Calculated properties

[r2SCAN meta-GGA] Sr2CrNbO6 (I4/m): ρ = 5.66 g/cm^3, energy of cohesion = 6.14 eV/atom
[r2SCAN meta-GGA] Mn4PdPt (P4/mmm): ρ = 9.73 g/cm^3, energy of cohesion = 4.22 eV/atom, total DOS at the Fermi energy = 0.35 per eV per atom
[r2SCAN meta-GGA] HoThAsSe (P4/mmm): ρ = 9.03 g/cm^3, total DOS at the Fermi energy = 0.541 per eV per atom
[r2SCAN+rVV10] HgCl2 (Cmc2_1): ρ = 5.47 g/cm^3, decomposition energy (negative if stable) = 5 meV atom⁻¹, energy of cohesion = 1.96 eV/atom [measured: HgCl2 (Pnma): density 5.53 g/cm³ (X-ray), cohesive energy 1.84 eV per atom (heats of formation)]
[r2SCAN meta-GGA] KCu(NO3)2 (R-3): ρ = 2.93 g/cm^3, decomposition energy (negative if stable) = 102 meV atom⁻¹, energy of cohesion = 3.79 eV/atom
[r2SCAN meta-GGA] Th2O3Te (P4/nmm): ρ = 9.05 g/cm^3, decomposition energy (negative if stable) = 0 meV atom⁻¹, energy of cohesion = 7.32 eV/atom
[r2SCAN meta-GGA] Y6CoTe2 (Amm2): ρ = 5.81 g/cm^3, energy of cohesion = 4.49 eV/atom, total DOS at the Fermi energy = 0.78 per eV per atom
[DFT (PBE)] NaGd2AsS2 (P-3m1): ρ = 5.42 g/cm^3, decomposition energy (negative if stable) = 8 meV atom⁻¹, energy of cohesion = 4.66 eV/atom
[DFT (PBEsol)] atokite (Pd3Sn): ρ = 11.59 g/cm^3, ⟨dNN⟩ = 2.810 Å, lattice constant a = 3.974 Å, ⟨d⟩ from the Sn site to its 12 NNs = 2.810 Å [measured: a = 3.97 Å (cubic (fcc))]
[r2SCAN meta-GGA] Mg2CdP2 (P-3m1): ρ = 3.66 g/cm^3, decomposition energy (negative if stable) = 79 meV atom⁻¹, energy of cohesion = 2.77 eV/atom
[r2SCAN meta-GGA] CoZn2As (P4_2/mnm): ρ = 7.09 g/cm^3, decomposition energy (negative if stable) = 146 meV atom⁻¹, energy of cohesion = 2.64 eV/atom, total DOS at the Fermi energy = 0.28 per eV per atom
[r2SCAN+rVV10] Zr(CN2)2 (C2/c): ρ = 2.69 g/cm^3, energy of cohesion = 6.38 eV/atom
[r2SCAN meta-GGA] EuGaGe (P6_3/mmc): ρ = 7.04 g/cm^3, energy of cohesion = 3.67 eV/atom, total DOS at the Fermi energy = 0.53 per eV per atom
[r2SCAN meta-GGA] K2NpO4 (I4/mmm): ρ = 5.17 g/cm^3, decomposition energy (negative if stable) = -80 meV atom⁻¹, energy of cohesion = 5.21 eV/atom
[r2SCAN meta-GGA] Sr2Pd2Al (Fdd2): ρ = 5.59 g/cm^3, decomposition energy (negative if stable) = -23 meV atom⁻¹, energy of cohesion = 3.76 eV/atom, total DOS at the Fermi energy = 0.54 per eV per atom
[r2SCAN meta-GGA] 3R-YCuO2: ρ = 5.00 g/cm^3, decomposition energy (negative if stable) = 18 meV atom⁻¹, energy of cohesion = 6.02 eV/atom